First-principles data

- Th3AsN3 in No. 12: r²SCAN unit cell volume (28 atoms) 579.6 Å³
- Ca2MnO4 in No. 139: GGA-PBEsol (remark: not the ground state) unit cell volume 159.2 Å³, number of atoms in the cell 14, volume per atom 11.37 Å³
- K3MoS4 in No. 217: MACE-MPA-0 (machine-learned potential) unit cell volume (16 atoms) 477.7 Å³
- Ba5Nb4O15 in P-3m1: r²SCAN+rVV10 unit cell volume 341.3 Å³, number of atoms in the cell 24
- MoSeI in F-43m: r²SCAN+rVV10 unit cell volume 1168 Å³, number of formula units Z 16, volume per atom 24.34 Å³
- HoIr2 in Fd-3m: B3LYP unit cell volume 438.0 Å³, number of formula units Z 8, volume per atom 18.25 Å³
- Sc6MoO12 in No. 148: r²SCAN unit cell volume (hexagonal axes, 57 atoms) 644.1 Å³
- pyrite-type PdSb2: PET-OMAD-S (machine-learned potential) unit cell volume (Z = 4) 270.3 Å³
- LuRhI in No. 164: r²SCAN+rVV10 unit cell volume 166.1 Å³, number of atoms in the cell 6, volume per atom 27.69 Å³
- Zn4Se3S in No. 221: DFT-LDA unit cell volume 138.5 Å³, number of formula units Z 1
- Ta2Nb2AsP7 in No. 1: PET-OMat-S (machine-learned potential) unit cell volume 198.1 Å³, number of formula units Z 1
- TiSSe in No. 156: rVV10 unit cell volume 254.4 Å³, number of atoms in the cell 12
- NiPt3Pd8Tl4 in I4/mmm: r²SCAN unit cell volume (Z = 2) 528.1 Å³, volume per atom 16.50 Å³
- Ag2CdSiS2Se2 in No. 1: r²SCAN unit cell volume 190.7 Å³, number of formula units Z 1
- Ba2ScVO6 in No. 225: r²SCAN unit cell volume 520.8 Å³, number of formula units Z 4
- AgCuAl3 in P-3m1: SevenNet-l3i5 (machine-learned potential) unit cell volume (10 atoms) 169.1 Å³, volume per atom 16.91 Å³
- OsOCl3 in No. 136: r²SCAN+rVV10 unit cell volume (Z = 4) 413.0 Å³
- InSe in Cm: PBE+D3(BJ) unit cell volume (8 atoms) 234.6 Å³
- spinel Cu2GeO4 in I41/amd: r²SCAN unit cell volume 302.7 Å³, number of formula units Z 4
- Cs5P5Se12 in No. 81: r²SCANh unit cell volume (Z = 2) 1532 Å³
- ordered Hf0.25Zr0.75O2 in No. 6: SevenNet-l3i5 (machine-learned potential) unit cell volume 259.7 Å³, number of atoms in the cell 12
- chalcopyrite AgInSe2 in No. 122: r²SCAN+SOC unit cell volume (16 atoms) 449.0 Å³
- Y12Co6Al in No. 204: r²SCAN unit cell volume (38 atoms) 916.6 Å³
- Zr3Ir6Fe2Co in C2/m: BEEF-vdW unit cell volume (Z = 2) 367.5 Å³
- HgZnSeTe in No. 156: GGA-PBE unit cell volume 120.1 Å³, number of formula units Z 1, volume per atom 30.02 Å³
- ordered Ba0.75Sr0.25Ir in No. 6: BEEF-vdW unit cell volume (8 atoms) 246.9 Å³
- SnSi2Ge3 in No. 156: PET-OMAD-S (machine-learned potential) unit cell volume (Z = 1) 140.9 Å³
- FeIrB4 in No. 25: r²SCAN unit cell volume (6 atoms) 51.30 Å³, volume per atom 8.550 Å³
- Ag2GaBS4 in No. 82: mBEEF unit cell volume (16 atoms) 302.8 Å³
- Li6NiCl8 in No. 225: r²SCAN unit cell volume 1059 Å³, number of atoms in the cell 60
- CsRbCa2AsSb in P4mm: r²SCAN unit cell volume 235.9 Å³, number of formula units Z 1
- alpha-Sn2P2O7: PET-OMat-S (machine-learned potential) unit cell volume 358.5 Å³, number of atoms in the cell 22